First-principles data

We ran DFT-r2SCAN on Ga1 Ge5 Mn6 Y1 (space group P$\bar{6}$m2, #187) and found that its number of 4d electrons per yttrium atom in filled states is 2.4, its mean energy of the filled yttrium 4d states measured from the Fermi level is -2.98 eV, its number of 3d electrons per manganese atom in filled states is 5.8, its mean energy of the filled manganese 3d states measured from the Fermi level is -2.46 eV, its number of 4s electrons per gallium atom in filled states is 1.3 and its mean energy of the filled gallium 4s states measured from the Fermi level is -6.51 eV.
We ran r2SCAN+U on As2 Ca1 Cu1 O7 (space group P2$_1$/c, #14) and found that its number of 2p electrons per oxygen atom in filled states is 5.0 and its mean energy of the filled oxygen 2p states measured from the valence band edge is -2.52 eV.
We ran DFT-r2SCAN on Y5Sc4In4 (space group I4/m) and found that its number of 4d electrons per yttrium atom in filled states is 1.9, its mean energy of the filled yttrium 4d states measured from the Fermi level is -1.42 eV, its number of 3d electrons per scandium atom in filled states is 1.8, its mean energy of the filled scandium 3d states measured from the Fermi level is -0.94 eV, its number of 5s electrons per indium atom in filled states is 1.2 and its mean energy of the filled indium 5s states measured from the Fermi level is -5.81 eV.
When Co2 Na5 O5 (space group C2/c, #15) is calculated with r2SCAN+U, the number of 3d electrons per cobalt atom in filled states is 7.0, the mean energy of the filled cobalt 3d states measured from the valence band edge is -3.58 eV, the number of 2p electrons per oxygen atom in filled states is 5.2 and the mean energy of the filled oxygen 2p states measured from the valence band edge is -2.30 eV.
When NaCaSb (space group P-62m) is calculated with r2SCAN+rVV10, the number of 5s electrons per antimony atom in filled states is 1.7, the mean energy of the filled antimony 5s states measured from the valence band edge is -8.33 eV, the number of 5p electrons per antimony atom in filled states is 4.9 and the mean energy of the filled antimony 5p states measured from the valence band edge is -1.41 eV.
When Mn2 Ni1 O24 P6 Ti3 (space group R3, #146) is calculated with r2SCAN+U, the number of 3p electrons per phosphorus atom in filled states is 1.0, the mean energy of the filled phosphorus 3p states measured from the valence band edge is -5.76 eV, the number of 2p electrons per oxygen atom in filled states is 5.0 and the mean energy of the filled oxygen 2p states measured from the valence band edge is -3.56 eV.
We ran DFT-r2SCAN on Ag3 Ba1 In4 (space group P4/mmm, #123) and found that its number of 5p electrons per indium atom in filled states is 2.2 and its mean energy of the filled indium 5p states measured from the Fermi level is -2.85 eV.
When Al2 Ga2 O9 Sb2 (space group Pbam, #55) is calculated with DFT-r2SCAN, the number of 5s electrons per antimony atom in filled states is 1.5, the mean energy of the filled antimony 5s states measured from the valence band edge is -5.92 eV, the number of 5p electrons per antimony atom in filled states is 1.5, the mean energy of the filled antimony 5p states measured from the valence band edge is -3.50 eV, the number of 2p electrons per oxygen atom in filled states is 5.1 and the mean energy of the filled oxygen 2p states measured from the valence band edge is -3.11 eV.
We ran DFT-r2SCAN on Al8 Ni1 (space group I4/mmm, #139) and found that its number of 3d electrons per nickel atom in filled states is 8.9, its mean energy of the filled nickel 3d states measured from the Fermi level is -2.21 eV, its number of 3p electrons per aluminum atom in filled states is 2.1 and its mean energy of the filled aluminum 3p states measured from the Fermi level is -4.48 eV.
When Ga2 La3 Ni1 (space group Pnma, #62) is calculated with DFT-r2SCAN, the number of 5d electrons per lanthanum atom in filled states is 2.2, the mean energy of the filled lanthanum 5d states measured from the Fermi level is -1.58 eV, the number of 4f electrons per lanthanum atom in filled states is 0.1, the mean energy of the filled lanthanum 4f states measured from the Fermi level is -1.06 eV, the number of 3d electrons per nickel atom in filled states is 8.8 and the mean energy of the filled nickel 3d states measured from the Fermi level is -1.87 eV.
When Ag1 Cs2 Cu1 F6 (space group I4/mmm, #139) is calculated with r2SCAN+U, the number of 5p electrons per cesium atom in filled states is 6.0, the mean energy of the filled cesium 5p states measured from the valence band edge is -5.71 eV, the number of 4d electrons per silver atom in filled states is 9.4, the mean energy of the filled silver 4d states measured from the valence band edge is -2.73 eV, the number of 3d electrons per copper atom in filled states is 9.1 and the mean energy of the filled copper 3d states measured from the valence band edge is -3.39 eV.
When Ag1 Ga3 La1 (space group I4mm, #107) is calculated with DFT-r2SCAN, the number of 5d electrons per lanthanum atom in filled states is 2.1, the mean energy of the filled lanthanum 5d states measured from the Fermi level is -2.33 eV, the number of 4f electrons per lanthanum atom in filled states is 0.2, the mean energy of the filled lanthanum 4f states measured from the Fermi level is -1.58 eV, the number of 4d electrons per silver atom in filled states is 9.6 and the mean energy of the filled silver 4d states measured from the Fermi level is -5.66 eV.
When Cu1 Pt12 Zn3 (space group P4/mmm, #123) is calculated with DFT-r2SCAN, the number of 5d electrons per platinum atom in filled states is 9.0, the mean energy of the filled platinum 5d states measured from the Fermi level is -3.40 eV, the number of 3d electrons per copper atom in filled states is 9.7, the mean energy of the filled copper 3d states measured from the Fermi level is -2.45 eV, the number of 3d electrons per zinc atom in filled states is 10 and the mean energy of the filled zinc 3d states measured from the Fermi level is -7.22 eV.
When Au1 Sc2 Zn1 (space group Pmmn, #59) is calculated with DFT-r2SCAN, the number of 3d electrons per scandium atom in filled states is 2.0, the mean energy of the filled scandium 3d states measured from the Fermi level is -1.95 eV, the number of 5d electrons per gold atom in filled states is 9.5, the mean energy of the filled gold 5d states measured from the Fermi level is -5.27 eV, the number of 3d electrons per zinc atom in filled states is 9.9 and the mean energy of the filled zinc 3d states measured from the Fermi level is -7.38 eV.
When Ba3 Ca1 Sr12 (space group P4/mmm, #123) is calculated with DFT-r2SCAN, the number of 5p electrons per barium atom in filled states is 6.0 and the mean energy of the filled barium 5p states measured from the Fermi level is -14.76 eV.
When alpha-PbO2-type manganese difluoride is calculated with r2SCAN+U, the number of 3d electrons per manganese atom in filled states is 5.1, the mean energy of the filled manganese 3d states measured from the valence band edge is -1.68 eV, the number of 2p electrons per fluorine atom in filled states is 5.8 and the mean energy of the filled fluorine 2p states measured from the valence band edge is -4.49 eV.